First-principles data

Q: What does a search for hops corrected in HSE06 (with a learned potential, which alone relaxed some or all structures) give for wolframite-type scandium orthotantalate (P2/c, No. 13)?
A: The HSE06-calculated migration energy E$_m$ for 3D diffusion of H_i is 1.173 eV.